Computed values

AsBa₃N [P6₃/mmc] by PET-OMAD-S+D3(BJ) (machine-learned potential) → lowest ω_opt(Γ) (< 0 if imaginary) -26.88 cm^-1
AlFe₂ [I4/mcm] by DFT (r2SCAN) → lowest ω_opt(Γ) (< 0 if imaginary) -26.98 cm^-1
Al₄N₃P [P3m1] by HSEsol → lowest ω_opt(Γ) (< 0 if imaginary) 105.4 cm^-1
BiCa₂OSbSr₂ [I4mm], uniaxial [001] strain of +2%, laterally clamped by DFT-PBEsol → lowest ω_opt(Γ) (< 0 if imaginary) 61.83 cm^-1
AgPdZr [P4/nmm] by EAM (force field) → lowest ω_opt(Γ) (< 0 if imaginary) 82.81 cm^-1
PtWZr₆ [I4/mmm], at p = 4.5 GPa by PET-OMAD-S (machine-learned potential) → lowest ω_opt(Γ) (< 0 if imaginary) 99.66 cm^-1
CaGa₂Ge₂Sr₂ [Immm] by DFT-PBEsol → lowest ω_opt(Γ) (< 0 if imaginary) 51.96 cm^-1
Co₂NiW [I4/mmm] by hybrid DFT (HSE06) → lowest ω_opt(Γ) (< 0 if imaginary) 159.3 cm^-1
Al₂CuPtTi₂ [P-6m2] by DFT-PBEsol → lowest ω_opt(Γ) (< 0 if imaginary) 81.18 cm^-1
BiCsO₄Rb₂ [I-42m] by DFT-PBEsol → lowest ω_opt(Γ) (< 0 if imaginary) -45.73 cm^-1
Ge₃OsY [I4mm] by DFT-PBEsol → lowest ω_opt(Γ) (< 0 if imaginary) 93.06 cm^-1
BaLaNi2Sb2 [P-3m1] by hybrid DFT (HSE06) → lowest ω_opt(Γ) (< 0 if imaginary) 69.91 cm^-1
In₃MgO [Pm-3m] by N12 → lowest ω_opt(Γ) (< 0 if imaginary) -57.23 cm^-1
Cl₂GaI [P-1], at p = 0.5 GPa by MACE-MPA-0+D3(BJ) (machine-learned potential) → lowest ω_opt(Γ) (< 0 if imaginary) 36.98 cm^-1
PtCu5 [P2/m] by MACE-MPA-0 (machine-learned potential) → lowest ω_opt(Γ) (< 0 if imaginary) 73.12 cm^-1
AsBiCa₂K₂ [P4mm] by DFT (LDA) → lowest ω_opt(Γ) (< 0 if imaginary) 42.29 cm^-1
Mo₅NbW₆ [Immm] by DFT-PBEsol → lowest ω_opt(Γ) (< 0 if imaginary) 120.7 cm^-1
chalcopyrite ZnSnN2 [I-42d], +1% biaxial strain in the (001) plane by AM05 → lowest ω_opt(Γ) (< 0 if imaginary) 145.0 cm^-1
O₄TaY [C2/m] by DFT-PBEsol → lowest ω_opt(Γ) (< 0 if imaginary) 47.32 cm^-1, mean electronic dielectric constant ε∞ 4.070, isotropic average of the lattice thermal conductivity tensor at 300 K 6.453 W/(m K), lattice thermal conductivity (κxx + κyy + κzz)/3 at 300 K with one isotope per element 6.456 W/(m K), orientationally averaged refractive index in the long-wavelength limit 2.018
Bi₂CaO₆Zr [R3], at p = 1.5 GPa by r2SCAN+D3(BJ) → lowest ω_opt(Γ) (< 0 if imaginary) 76.89 cm^-1, mean electronic dielectric constant ε∞ 5.244, orientationally averaged refractive index in the long-wavelength limit 2.290, birefringence Δn (ne − no) -0.074
HfO₆Pb₂Zr [P1] by PET-OMat-S (machine-learned potential) → lowest ω_opt(Γ) (< 0 if imaginary) 21.60 cm^-1
BaLaZn2Sn2 [P-3m1] by PET-OMat-S (machine-learned potential) → lowest ω_opt(Γ) (< 0 if imaginary) 61.14 cm^-1
tetragonal AgGaS₂, uniaxial [001] strain of +1.5%, laterally clamped by hybrid DFT (HSE06) → lowest ω_opt(Γ) (< 0 if imaginary) 42.28 cm^-1
Cu₄Si [I4/m], [001] axis strained uniaxially by +1.5% by hybrid DFT (HSE06) → lowest ω_opt(Γ) (< 0 if imaginary) 117.9 cm^-1
MnTa₃ [Cmmm] by hybrid DFT (HSE06) → lowest ω_opt(Γ) (< 0 if imaginary) 77.99 cm^-1
Fe₆SiSn [P4/mmm] by DFT (r2SCAN) (remark: doubtful: it relaxed to a cell whose proportions differ from the given one's by over 8%) → lowest ω_opt(Γ) (< 0 if imaginary) 113.4 cm^-1
InOSr₃ [Pm-3m], in the Ba₃InO lattice by DFT (r2SCAN) → lowest ω_opt(Γ) (< 0 if imaginary) -49.09 cm^-1
Cs₂H₆Pt [Fm-3m] by DFT-PBEsol → lowest ω_opt(Γ) (< 0 if imaginary) 58.21 cm^-1
CrB-type YGe [Cmcm], -3.6% uniaxial strain along [100] by optB88-vdW → lowest ω_opt(Γ) (< 0 if imaginary) 89.79 cm^-1
Ag2Al2Se2TeS [P1] by DFT-PBEsol → lowest ω_opt(Γ) (< 0 if imaginary) 22.75 cm^-1
Al2S2IBr [Cm], +1.2% shear strain between [010] and [100] by rVV10 → lowest ω_opt(Γ) (< 0 if imaginary) 36.78 cm^-1
CdMgO₂ [R-3m] by DFT-PBEsol → lowest ω_opt(Γ) (< 0 if imaginary) 156.8 cm^-1, isotropic average of the lattice thermal conductivity tensor at 300 K 7.765 W/(m K), κL perpendicular to c at 300 K 8.107 W/(m K), c-axis lattice thermal conductivity at 300 K 7.079 W/(m K), lattice thermal conductivity (κxx + κyy + κzz)/3 at 300 K with one isotope per element 7.963 W/(m K)